First-principles data

r²SCAN predicts that La3AgSnS7 in P63 (remark: signs depend on the cell's orientation) has a piezoelectric strain coefficient (d14) of -2.2 pC/N, a piezoelectric strain coefficient (d15) of -4.0 pC/N, a piezoelectric strain coefficient (d31) of -13.1 pC/N and a piezoelectric strain coefficient (d33) of 29.8 pC/N.

r²SCAN gives Lu3SnC in Pm-3m a field gradient Vzz (Lu) of -57.2 ×10²¹ V/m², a field gradient's asymmetry (Lu) of 0.00, a quadrupole coupling size (Lu) of 4830 MHz, a highest NQR line (Lu) of 1035 MHz, a field gradient Vzz (Sn) of 0.00 ×10²¹ V/m² and a field gradient Vzz (C) of 0.00 ×10²¹ V/m².

r²SCAN gives Sc5Zn2Sb in I4/mcm an absorption of a small sphere in water (400 to 700 nm) of 22 μm²/μm³ and an absorption of a small sphere in water (700 to 1350 nm) of 6.5 μm²/μm³.

r2SCAN+rVV10 predicts that In7GaP8 in F-43m (T/K = 300) has a cubic forces at classical thermal displacements percent of harmonic of 17 and a four phonon percent of heat carrying phonons scattering of 25.